First-principles data

crystal	space group	functional	result
cubic Kr	Pm3̄n	r2SCAN+D3(BJ)	volume of the conventional unit cell 395.0 Å³; number of atoms in the cell 8
orthorhombic ZnAu₂Mg	Immm	PBEsol	conventional cell volume 129.4 Å³; number of formula units Z 2
Zr2SnS6	P-3m1	r2SCAN+rVV10	unit cell volume 206.1 Å³; number of formula units Z 1; volume per atom 22.90 Å³
orthorhombic Al₂In₂AsSb₃	Pmm2	LDA	volume of the unit cell 234.4 Å³; number of formula units Z 1; volume per atom 29.30 Å³
tetragonal V₂LaSi₂C	P4/mmm	r2SCAN	unit cell volume 92.69 Å³; number of formula units Z 1
rhombohedral AuBa₂O₂I	R3̄m	r2SCAN	unit cell volume (hexagonal axes, 18 atoms) 518.9 Å³
cubic AgTcSc₂	Fm3̄m	r2SCAN	unit cell volume 287.5 Å³; number of formula units Z 4
monoclinic InAuSe₄	C2/m	HSEsol+SOC	volume of the conventional unit cell 281.5 Å³; number of atoms in the cell 12; volume per atom 23.46 Å³
tetragonal Ga₂Au	P4/mmm	PBEsol	unit cell volume 54.31 Å³; number of formula units Z 1
hexagonal MoSeTe	P6₃mc	rev-vdW-DF2	cell volume V 136.5 Å³; number of formula units Z 2
monoclinic AuPdCa₂	P2₁/m	SevenNet-0 (machine-learned potential)	unit cell volume 200.1 Å³; number of formula units Z 2
SrCd2As2	P-3m1	PBEsol	unit cell volume (5 atoms) 125.4 Å³; volume per atom 25.08 Å³
Ti3CN2	P-3m1	SevenNet-0 (machine-learned potential)	conventional cell volume 58.79 Å³; number of formula units Z 1; volume per atom 9.799 Å³
tetragonal Ir₄ZrY₃	P4/mmm	r2SCAN	cell volume (Z = 1) 156.0 Å³
Y2Pd2O7	Fd-3m	r2SCAN	volume of the conventional unit cell (88 atoms) 1043 Å³
triclinic C₁₆H₁₅N₃	P1̄	r2SCAN+rVV10	unit cell volume (Z = 2) 594.3 Å³
ZrFeAl	Imma	r2SCAN	unit cell volume 194.2 Å³; number of formula units Z 4; volume per atom 16.18 Å³
SrPbHf2O6	Amm2	PBEsol	unit cell volume (20 atoms) 275.6 Å³
rhombohedral NCl₅	R3m	r2SCAN+D4	cell volume V (hexagonal axes) 462.8 Å³; number of atoms in the cell 18; volume per atom 25.71 Å³
tetragonal NiCu₂W	I4/mmm	HSE06	unit cell volume 98.28 Å³; number of atoms in the cell 8
trigonal Zn₂Cl₃Br	P3m1	PBE+D3(BJ)	volume of the unit cell 132.9 Å³; number of atoms in the cell 6
ST12 Si	-	Tersoff (force field)	cell volume V (12 atoms) 229.6 Å³
hexagonal GaHgSeTe	P6̄m2	PBE+D3(BJ)	unit cell volume 247.4 Å³; number of formula units Z 2
InCu7O4	C2/m	r2SCAN	volume of the unit cell 339.4 Å³; number of formula units Z 2